First-principles data

[r2SCAN+rVV10] Ho2AlS in Cmcm (remark: 4f moments left out): magnetic moment per formula unit = 0.00 μB
[LDA (VWN)] FeCo in Pm-3m: magnetic moment per formula unit = 4.34 μB
[r2SCAN+U] FeTa2VO8 in Imm2: magnetic moment per formula unit = 3.0 μB
[r2SCAN+rVV10] CuSnP in R-3m: magnetic moment per formula unit = 0.00 μB
[r2SCAN+rVV10] LuAgSe2 in P212121: magnetic moment per formula unit = 0.00 μB
[r2SCAN] Sc6TlPbC2 in Fm-3m: magnetic moment per formula unit = 0.00 μB
[r2SCAN] rutile chromium dioxide: magnetic moment per formula unit = 2.00 μB
[r2SCAN+rVV10] Cs2NiI6 in P63mc: magnetic moment per formula unit = 0.00 μB
[r2SCAN+rVV10] YBi2S4Br in C2/m: magnetic moment per formula unit = 0.00 μB
[r2SCAN] Ca3Cu2Si2 in P-3m1: magnetic moment per formula unit = 0.00 μB
[optPBE-vdW] Cr2AlGaS6 in Cm (remark: another spin order may be lower): magnetic moment per formula unit = 6.0 μB
[HSE06] Ba3CoV2O9 in P-3m1 (remark: another spin order may be lower): magnetic moment per formula unit = 3.0 μB